Compound & Space group & Theory & Lowest q = 0 optical phonon frequency ν$_{opt}$ (minus sign if imaginary) [cm^-1] & Mean high-frequency relative permittivity & Average κ$_L$ at 300 K [W/(m·K)] & in-plane (⊥ c) lattice thermal conductivity at 300 K [W/(m·K)] & Direction-averaged lattice contribution to the thermal conductivity at 300 K with every element isotopically pure [W/(m·K)] & Polarization-averaged long-wavelength refractive index \\
\hline
Al$_3$P$_2$As & No. 119 & PBEsol & 101.8 & 8.714 & 41.40 & 46.92 & 41.40 & 2.952 \\